According to PET-OMat-S (machine-learned potential), nickel monosilicide (NiSi) (space group No. 225) has a cell volume V (8 atoms) of 106.7 Å³.

At the PBE level, B9 Cr4 (space group No. 160) shows a cell volume (hexagonal axes, Z = 3) of 301.1 Å³.

According to r²SCAN, NbRhBe (space group P-62m) has a unit-cell volume (9 atoms) of 118.4 Å³ and a volume per atom of 13.15 Å³.

At the r²SCAN+rVV10 level, PbY4Te3 (space group I4/mmm) shows a unit cell volume of 471.0 Å³ and a number of atoms in the cell of 16.

At the HSE06 level, Ba2 Nb2 O7 (space group No. 63) shows a cell volume V of 645.5 Å³ and a number of formula units Z of 4.

At the PBEsol level, Nb2 Ni5 Pd5 (space group No. 47) shows a cell volume of 158.7 Å³, a number of atoms in the cell of 12 and a volume per atom of 13.23 Å³.

According to r²SCAN, Ca1 P2 Zn2 (space group No. 164) has a unit cell volume of 95.00 Å³ and a number of formula units Z of 1.

According to r²SCAN+D3(BJ), HgO (space group C2/c) has a cell volume of 129.9 Å³ and a number of atoms in the cell of 8.